* tetragonal LiB12 (space group I-42m): r2SCAN magnetic moment per formula unit 0.00 μB
* rhombohedral calcium nitride bromide (space group R-3m): r²SCAN+rVV10 total magnetic moment 0.00 μB per formula unit
* tetragonal Rb2MoBr5I (space group I4mm): PBEsol (remark: other calculations of this phase find no net moment) total spin moment per formula unit 2.00 μB
* orthorhombic Mn2GaO6 (space group Pbcn): r2SCAN total spin moment 5.00 μB/formula unit